Computed values

Crystal; Symmetry; Case; Functional; Mean r2SCAN linear-response U [eV]; Average intersite interaction V with the ligands from r2SCAN linear-response theory [eV]
MgCr2Se4 (magnesium chromium selenide); Fd-3m; element: Cr; r²SCAN+U+V; 5.84; 0.38